{"formula": "ZnBeTe2", "sg": "I-42d, tetragonal", "xc": "r²SCAN", "reflectance at 58.4 nm by TDDFT [%]": 3.5, "reflectance at 30.4 nm by TDDFT [%]": 0.04, "depth of absorption at 58.4 nm by TDDFT [nm]": 36.6, "depth of absorption at 30.4 nm by TDDFT [nm]": 66.5}